Q: What does r2SCAN meta-GGA give for tetragonal AlCuSc2 (P4/mmm)?
A: The plasma frequency ωp is 4.05 eV, the RMS Fermi velocity is 4.21 ×10⁵ m/s, the figure of merit ρ0λ is 13.7 ×10⁻¹⁶ Ω m², the minimum unscreened plasma frequency is 4.03 eV, the ωp,max is 4.09 eV and the resistivity–mean free path product along the best axis is 12.8 ×10⁻¹⁶ Ω m².

Task: estimate the r2SCAN meta-GGA result for orthorhombic Pd2YEu (Amm2).
Answer: plasma frequency ωp 3.28 eV, RMS Fermi velocity 3.83 ×10⁵ m/s, figure of merit ρ0λ 18.8 ×10⁻¹⁶ Ω m², minimum unscreened plasma frequency 2.97 eV, ωp,max 3.45 eV and resistivity–mean free path product along the best axis 16.0 ×10⁻¹⁶ Ω m²

Task: estimate the r2SCAN meta-GGA result for rhombohedral Hf2BSe (R-3m).
Answer: plasma frequency ωp 4.61 eV, RMS Fermi velocity 6.87 ×10⁵ m/s, figure of merit ρ0λ 15.9 ×10⁻¹⁶ Ω m², minimum unscreened plasma frequency 1.86 eV, ωp,max 5.49 eV and resistivity–mean free path product along the best axis 11.3 ×10⁻¹⁶ Ω m²

Task: estimate the r2SCAN meta-GGA result for Y6Pt2Se3S (C2/m).
Answer: plasma frequency ωp 2.27 eV, RMS Fermi velocity 3.12 ×10⁵ m/s, figure of merit ρ0λ 31.9 ×10⁻¹⁶ Ω m², minimum unscreened plasma frequency 2.01 eV, ωp,max 2.60 eV and resistivity–mean free path product along the best axis 25.4 ×10⁻¹⁶ Ω m²

Q: What does r2SCAN meta-GGA give for orthorhombic Al5AuNiLa (Imm2)?
A: The plasma frequency ωp is 4.61 eV, the RMS Fermi velocity is 7.22 ×10⁵ m/s, the figure of merit ρ0λ is 17.3 ×10⁻¹⁶ Ω m², the minimum unscreened plasma frequency is 4.28 eV, the ωp,max is 4.94 eV and the resistivity–mean free path product along the best axis is 15.5 ×10⁻¹⁶ Ω m².

Task: estimate the r2SCAN meta-GGA result for NbWSi4 (C2/m).
Answer: plasma frequency ωp 4.22 eV, RMS Fermi velocity 6.21 ×10⁵ m/s, figure of merit ρ0λ 17.8 ×10⁻¹⁶ Ω m², minimum unscreened plasma frequency 3.16 eV, ωp,max 4.74 eV and resistivity–mean free path product along the best axis 14.9 ×10⁻¹⁶ Ω m²

Task: estimate the r2SCAN+rVV10 result for tetragonal SnIrCa (P4/nmm).
Answer: plasma frequency ωp 3.39 eV, RMS Fermi velocity 4.67 ×10⁵ m/s, figure of merit ρ0λ 20.4 ×10⁻¹⁶ Ω m², minimum unscreened plasma frequency 2.90 eV, ωp,max 3.61 eV and resistivity–mean free path product along the best axis 17.9 ×10⁻¹⁶ Ω m²

Task: estimate the r2SCAN meta-GGA result for Sc3Sb (Pmmn).
Answer: plasma frequency ωp 2.51 eV, RMS Fermi velocity 3.04 ×10⁵ m/s, figure of merit ρ0λ 24.6 ×10⁻¹⁶ Ω m², minimum unscreened plasma frequency 1.55 eV, ωp,max 3.66 eV and resistivity–mean free path product along the best axis 11.6 ×10⁻¹⁶ Ω m²

Task: estimate the r2SCAN meta-GGA result for CoGaRhS4 (P4122).
Answer: plasma frequency ωp 1.68 eV, RMS Fermi velocity 2.60 ×10⁵ m/s, figure of merit ρ0λ 50.1 ×10⁻¹⁶ Ω m², minimum unscreened plasma frequency 1.63 eV, ωp,max 1.70 eV and resistivity–mean free path product along the best axis 46.5 ×10⁻¹⁶ Ω m²

Q: What does r2SCAN meta-GGA give for orthorhombic Cu3AsSe4 (Pmn2_1)?
A: The plasma frequency ωp is 0.91 eV, the RMS Fermi velocity is 2.07 ×10⁵ m/s, the figure of merit ρ0λ is 131 ×10⁻¹⁶ Ω m², the minimum unscreened plasma frequency is 0.80 eV, the ωp,max is 1.06 eV and the resistivity–mean free path product along the best axis is 102 ×10⁻¹⁶ Ω m².

Q: What does r2SCAN meta-GGA give for Ag5Al2 (C2/m)?
A: The plasma frequency ωp is 7.73 eV, the RMS Fermi velocity is 11.9 ×10⁵ m/s, the figure of merit ρ0λ is 10.1 ×10⁻¹⁶ Ω m², the minimum unscreened plasma frequency is 7.57 eV, the ωp,max is 7.82 eV and the resistivity–mean free path product along the best axis is 9.75 ×10⁻¹⁶ Ω m².

Task: estimate the r2SCAN meta-GGA result for orthorhombic InCu5Sc6 (Cmmm).
Answer: plasma frequency ωp 3.88 eV, RMS Fermi velocity 4.10 ×10⁵ m/s, figure of merit ρ0λ 14.2 ×10⁻¹⁶ Ω m², minimum unscreened plasma frequency 3.61 eV, ωp,max 4.02 eV and resistivity–mean free path product along the best axis 13.2 ×10⁻¹⁶ Ω m²

Q: What does r2SCAN meta-GGA give for La2Zn3Ga5 (P-4m2)?
A: The plasma frequency ωp is 3.67 eV, the RMS Fermi velocity is 6.07 ×10⁵ m/s, the figure of merit ρ0λ is 23.8 ×10⁻¹⁶ Ω m², the minimum unscreened plasma frequency is 2.91 eV, the ωp,max is 3.99 eV and the resistivity–mean free path product along the best axis is 20.8 ×10⁻¹⁶ Ω m².

Task: estimate the r2SCAN meta-GGA result for orthorhombic CoTi5 (Cmcm).
Answer: plasma frequency ωp 2.55 eV, RMS Fermi velocity 1.94 ×10⁵ m/s, figure of merit ρ0λ 16.3 ×10⁻¹⁶ Ω m², minimum unscreened plasma frequency 2.21 eV, ωp,max 2.84 eV and resistivity–mean free path product along the best axis 14.4 ×10⁻¹⁶ Ω m²

Task: estimate the r2SCAN meta-GGA result for hexagonal Au2PtMg6 (P-62m).
Answer: plasma frequency ωp 6.42 eV, RMS Fermi velocity 9.83 ×10⁵ m/s, figure of merit ρ0λ 12.0 ×10⁻¹⁶ Ω m², minimum unscreened plasma frequency 5.64 eV, ωp,max 6.78 eV and resistivity–mean free path product along the best axis 11.1 ×10⁻¹⁶ Ω m²

Q: What does r2SCAN meta-GGA give for monoclinic CuCa2As2 (C2/m)?
A: The plasma frequency ωp is 0.76 eV, the RMS Fermi velocity is 2.63 ×10⁵ m/s, the figure of merit ρ0λ is 280 ×10⁻¹⁶ Ω m², the minimum unscreened plasma frequency is 0.51 eV, the ωp,max is 1.05 eV and the resistivity–mean free path product along the best axis is 179 ×10⁻¹⁶ Ω m².

Task: estimate the r2SCAN meta-GGA result for orthorhombic SnCoDy (Pnma).
Answer: plasma frequency ωp 1.54 eV, RMS Fermi velocity 1.96 ×10⁵ m/s, figure of merit ρ0λ 45.3 ×10⁻¹⁶ Ω m², minimum unscreened plasma frequency 1.46 eV, ωp,max 1.60 eV and resistivity–mean free path product along the best axis 44.4 ×10⁻¹⁶ Ω m²

Q: What does r2SCAN meta-GGA give for Sc2ZnC (P63/mmc)?
A: The plasma frequency ωp is 3.11 eV, the RMS Fermi velocity is 4.29 ×10⁵ m/s, the figure of merit ρ0λ is 25.6 ×10⁻¹⁶ Ω m², the minimum unscreened plasma frequency is 1.15 eV, the ωp,max is 3.72 eV and the resistivity–mean free path product along the best axis is 18.5 ×10⁻¹⁶ Ω m².

Q: What does r2SCAN meta-GGA give for tetragonal Ir3NiSr2Si4 (P-4m2)?
A: The plasma frequency ωp is 4.11 eV, the RMS Fermi velocity is 4.51 ×10⁵ m/s, the figure of merit ρ0λ is 14.3 ×10⁻¹⁶ Ω m², the minimum unscreened plasma frequency is 2.17 eV, the ωp,max is 4.79 eV and the resistivity–mean free path product along the best axis is 10.6 ×10⁻¹⁶ Ω m².

Task: estimate the r2SCAN meta-GGA result for rhombohedral Mg17Sr2 (R-3m).
Answer: plasma frequency ωp 3.95 eV, RMS Fermi velocity 5.67 ×10⁵ m/s, figure of merit ρ0λ 19.0 ×10⁻¹⁶ Ω m², minimum unscreened plasma frequency 3.87 eV, ωp,max 4.11 eV and resistivity–mean free path product along the best axis 17.6 ×10⁻¹⁶ Ω m²

Task: estimate the r2SCAN meta-GGA result for tetragonal AlNi5Sb (P4/mmm).
Answer: plasma frequency ωp 2.82 eV, RMS Fermi velocity 3.42 ×10⁵ m/s, figure of merit ρ0λ 24.6 ×10⁻¹⁶ Ω m², minimum unscreened plasma frequency 2.64 eV, ωp,max 3.16 eV and resistivity–mean free path product along the best axis 22.4 ×10⁻¹⁶ Ω m²

Task: estimate the r2SCAN meta-GGA result for monoclinic In8Ir2Ba (C2/m).
Answer: plasma frequency ωp 2.58 eV, RMS Fermi velocity 4.47 ×10⁵ m/s, figure of merit ρ0λ 36.2 ×10⁻¹⁶ Ω m², minimum unscreened plasma frequency 2.25 eV, ωp,max 2.78 eV and resistivity–mean free path product along the best axis 30.3 ×10⁻¹⁶ Ω m²

Q: What does r2SCAN meta-GGA give for SrAuIn6 (P4/mmm)?
A: The plasma frequency ωp is 5.06 eV, the RMS Fermi velocity is 9.71 ×10⁵ m/s, the figure of merit ρ0λ is 19.4 ×10⁻¹⁶ Ω m², the minimum unscreened plasma frequency is 3.96 eV, the ωp,max is 5.53 eV and the resistivity–mean free path product along the best axis is 16.6 ×10⁻¹⁶ Ω m².

Task: estimate the r2SCAN meta-GGA result for orthorhombic Sn4Mn4Sm3 (Immm).
Answer: plasma frequency ωp 1.77 eV, RMS Fermi velocity 2.22 ×10⁵ m/s, figure of merit ρ0λ 38.4 ×10⁻¹⁶ Ω m², minimum unscreened plasma frequency 1.59 eV, ωp,max 1.86 eV and resistivity–mean free path product along the best axis 35.1 ×10⁻¹⁶ Ω m²

Task: estimate the r2SCAN meta-GGA result for tetragonal MgSc2Ca (P4mm).
Answer: plasma frequency ωp 2.62 eV, RMS Fermi velocity 3.10 ×10⁵ m/s, figure of merit ρ0λ 23.5 ×10⁻¹⁶ Ω m², minimum unscreened plasma frequency 2.04 eV, ωp,max 2.87 eV and resistivity–mean free path product along the best axis 20.6 ×10⁻¹⁶ Ω m²

Q: What does r2SCAN meta-GGA give for orthorhombic RhCr2Te4 (Fdd2)?
A: The plasma frequency ωp is 1.50 eV, the RMS Fermi velocity is 2.45 ×10⁵ m/s, the figure of merit ρ0λ is 58.5 ×10⁻¹⁶ Ω m², the minimum unscreened plasma frequency is 1.20 eV, the ωp,max is 1.66 eV and the resistivity–mean free path product along the best axis is 51.2 ×10⁻¹⁶ Ω m².

Task: estimate the r2SCAN meta-GGA result for MgPd2ZnGa (P21/m).
Answer: plasma frequency ωp 5.90 eV, RMS Fermi velocity 8.92 ×10⁵ m/s, figure of merit ρ0λ 13.2 ×10⁻¹⁶ Ω m², minimum unscreened plasma frequency 4.98 eV, ωp,max 6.46 eV and resistivity–mean free path product along the best axis 11.2 ×10⁻¹⁶ Ω m²

Task: estimate the r2SCAN meta-GGA result for Pt3Bi2Sb2 (P21/c).
Answer: plasma frequency ωp 3.38 eV, RMS Fermi velocity 4.98 ×10⁵ m/s, figure of merit ρ0λ 23.1 ×10⁻¹⁶ Ω m², minimum unscreened plasma frequency 3.11 eV, ωp,max 3.57 eV and resistivity–mean free path product along the best axis 21.3 ×10⁻¹⁶ Ω m²

Task: estimate the r2SCAN meta-GGA result for tetragonal Al5PdTi (P4/mmm).
Answer: plasma frequency ωp 4.32 eV, RMS Fermi velocity 5.21 ×10⁵ m/s, figure of merit ρ0λ 15.6 ×10⁻¹⁶ Ω m², minimum unscreened plasma frequency 2.91 eV, ωp,max 4.88 eV and resistivity–mean free path product along the best axis 12.7 ×10⁻¹⁶ Ω m²

Q: What does r2SCAN meta-GGA give for orthorhombic Zn2Ba (Imma)?
A: The plasma frequency ωp is 3.52 eV, the RMS Fermi velocity is 4.80 ×10⁵ m/s, the figure of merit ρ0λ is 22.0 ×10⁻¹⁶ Ω m², the minimum unscreened plasma frequency is 3.27 eV, the ωp,max is 3.90 eV and the resistivity–mean free path product along the best axis is 18.3 ×10⁻¹⁶ Ω m².

Q: What does r2SCAN meta-GGA give for monoclinic PdScP (P2_1/m)?
A: The plasma frequency ωp is 1.18 eV, the RMS Fermi velocity is 2.38 ×10⁵ m/s, the figure of merit ρ0λ is 93.7 ×10⁻¹⁶ Ω m², the minimum unscreened plasma frequency is 0.87 eV, the ωp,max is 1.36 eV and the resistivity–mean free path product along the best axis is 66.5 ×10⁻¹⁶ Ω m².

Task: estimate the r2SCAN meta-GGA result for orthorhombic AlNi2Si3 (C222_1).
Answer: plasma frequency ωp 4.78 eV, RMS Fermi velocity 8.48 ×10⁵ m/s, figure of merit ρ0λ 19.1 ×10⁻¹⁶ Ω m², minimum unscreened plasma frequency 3.31 eV, ωp,max 5.50 eV and resistivity–mean free path product along the best axis 15.1 ×10⁻¹⁶ Ω m²